First-principles data

[r2SCAN meta-GGA] Ca2Zr7O16 (R-3): bulk modulus B = 184 GPa
[r2SCAN meta-GGA] Hf4CoRh3 (I4/mmm, no. 139): free-carrier plasma frequency = 4.16 eV, Fermi velocity vF (rms) = 3.92 ×10⁵ m/s, figure of merit ρ0λ = 12.5 ×10⁻¹⁶ Ω m², minimum plasma frequency = 3.68 eV, maximum plasma frequency = 4.39 eV, resistivity–mean free path product along the best axis = 11.9 ×10⁻¹⁶ Ω m²
[HSE06+D3] SnCl3 (C2/m): calculated band gap = 3.96 eV
[rigid-ion Morse (force field)] Ba2Sc2O5 (P4/mmm, no. 123), at 6 GPa (remark: without LO-TO splitting): highest Γ-point phonon frequency = 908 cm⁻¹
[r2SCAN meta-GGA] Ag5Zn (P-62m, no. 189): formation energy from the elements = -0.01 eV atom⁻¹
[r2SCAN+U] Cs2Ni3PdF12 (R-3m, no. 166): net magnetic moment μ = 0.11 μB/atom
[DFT (PBEsol)] Nb4Mn (I4/m, no. 87), +2% biaxial strain in the (001) plane: lowest q = 0 optical phonon frequency ν_opt (minus sign if imaginary) = 152.0 cm⁻¹
[r2SCAN + SOC] Cd2SeS (P3m1): intrinsic Saa(600 K) = -657 μV/K, intrinsic Saa(900 K) = -442 μV/K, c-axis Seebeck coefficient αc (undoped, T = 600 K) = -937 μV/K, c-axis Seebeck coefficient αc (undoped, T = 900 K) = -633 μV/K
[r2SCAN meta-GGA] Sc5Au2Si2 (Cmce, no. 64): ρλ along the worst axis = 58.7 ×10⁻¹⁶ Ω m²
[r2SCAN+D3(BJ)] WTi3Se8 (P-6m2), on the lattice of WMo3Se8: avg. NN distance rNN = 2.521 Å, Ti-site bond length averaged over the 6 nearest neighbours = 2.518 Å
[r2SCAN meta-GGA] Ba2Au4In2Ga (I4/mmm, no. 139): unscreened Drude plasma frequency ħω_p = 5.04 eV, unscreened plasma energy (minimum over polarisation directions) = 4.93 eV, lowest plasmon frequency = 10.51 eV, LSPR quality factor −ε′/ε″ (λ = 633 nm) = 0.76, total solar absorptance of an opaque surface = 33 %, visible light transmission (VLT) through a 10 nm film = 39 %
[r2SCAN+rVV10] C11H11NO4 (P21): distance to the convex hull = 179 meV/atom, cohesion energy = 5.04 eV atom⁻¹, mass per unit volume = 1.49 g/cm3
[r2SCAN meta-GGA] YSc3 (Pmmn): spontaneous magnetization = 0.30 T, spin polarization ratio at the Fermi level = -11 %
[r2SCAN meta-GGA] PdAl6 (Cmcm): DOS at EF = 0.38 per eV per atom
[DFT (PBEsol)] SrMgO2 (P3121): ε(0) = 12.7
[MS-B86bl] Pt2Al3 (P63/mmc), at 6 GPa: calculated band gap = 0.00 eV
[HSE06 hybrid DFT] Al2SiTe (I-42d), interstitial Si: (+2/+1) CTL above the VBM = 0.70 eV, (+2/+1) CTL below the CBM = 0.88 eV, (+1/0) CTL above the VBM = 0.99 eV, (+1/0) CTL below the CBM = 0.59 eV
[r2SCAN+rVV10 with HSE06 band edges] cubic SiGe(110)/hexagonal CaTa4O11(11-20) interface: VBM of SiGe relative to CaTa4O11 = 3.40 eV, CBM of SiGe relative to CaTa4O11 = -0.545 eV
[r2SCAN meta-GGA] CrMn2Ni (P4/mmm, no. 123): unscreened Drude plasma frequency ħω_p = 4.40 eV, unscreened plasma energy (minimum over polarisation directions) = 4.01 eV, lowest plasmon frequency = 14.86 eV, total solar absorptance of an opaque surface = 49 %, visible light transmission (VLT) through a 10 nm film = 29 %, width of the hyperbolic region = 0.00 eV
[HSE06 hybrid DFT] CaCePa2O8 (I-4m2, no. 119): calculated band gap = 3.53 eV
[r2SCAN meta-GGA] Ba2Ag3InGe4 (P-4m2, no. 115): absorption cross section per unit volume of a small sphere in water from 400 to 700 nm = 17 μm²/μm³, absorption cross section per unit volume of a small sphere in water from 700 to 1350 nm = 8.6 μm²/μm³
[HSE06 hybrid DFT] PbHf(AsO4)2 (C2/m, no. 12): calculated min. direct gap = 5.53 eV, calculated band gap with SOC = 5.04 eV, calculated minimum direct band gap with spin-orbit coupling = 5.05 eV
[r2SCAN meta-GGA] MgMnIn4S8 (R3m, no. 160): modulus of rigidity (G) = 26.8 GPa, elastic modulus = 71.6 GPa, negative ratio of transverse to axial strain = 0.34, mass per unit volume = 4.22 g/cm3, bulk modulus = 73.0 GPa, AU = 1.4
[DFT (PBEsol)] Cu2Lu2STe3 (C2), on the lattice of Cu2In2STe3: lowest q = 0 optical phonon frequency ν_opt (minus sign if imaginary) = 15.86 cm⁻¹